## cubic Zr2Co6B [Fm-3m, cubic]
PBEsol results
unit cell volume (36 atoms): 416.3 Å³

## tetragonal Mn5Co4Ni [P4/mmm, tetragonal]
PET-OMat-S (machine-learned potential) results
unit cell volume (10 atoms): 117.8 Å³

## orthorhombic BaCaAsI [Pmm2, orthorhombic]
PBE results
unit cell volume: 194.8 Å³
number of formula units Z: 1
volume per atom: 48.70 Å³

## BaPdAuGe2 [P4/nmm]
r2SCAN results
unit cell volume (10 atoms): 218.3 Å³

## orthorhombic Mg6SiGe2 [Immm, orthorhombic]
PBE+D3(BJ) results
unit cell volume (18 atoms): 381.2 Å³
volume per atom: 21.18 Å³

## hexagonal Zr3Ti3PtBi2 [P-62m, hexagonal]
PBEsol results
unit cell volume: 182.0 Å³
number of formula units Z: 1
volume per atom: 20.22 Å³

## orthorhombic Na2NiTe [Cmcm, orthorhombic]
PBE results
unit cell volume: 380.2 Å³
number of formula units Z: 4
volume per atom: 23.76 Å³

## orthorhombic LaSc3P4 [Cmmm, orthorhombic]
PBEsol results
unit cell volume (16 atoms): 324.0 Å³

## Ba2RhGe [Amm2]
r2SCAN results
unit cell volume (Z = 2): 253.6 Å³

## Pt [Fm-3m]
r2SCAN+rVV10 results
unit cell volume: 60.90 Å³
number of atoms in the cell: 4

## CH4 [I-42m]
r2SCAN+rVV10 results
unit cell volume: 86.60 Å³
number of atoms in the cell: 10

## 2H-InAs
r2SCAN results
unit cell volume (4 atoms): 114.0 Å³

## orthorhombic PbMgSSe [Pmm2, orthorhombic]
PBE results
unit cell volume (4 atoms): 124.5 Å³

## rhombohedral Pd2NiGe4 [R-3m, rhombohedral]
r2SCAN results
unit cell volume (hexagonal axes, Z = 3): 344.4 Å³

## La2Zr3O9 [P-1]
r2SCAN results
unit cell volume: 376.0 Å³
number of formula units Z: 2

## ZrP [Fm-3m]
r2SCAN results
unit cell volume (Z = 4): 148.2 Å³
volume per atom: 18.52 Å³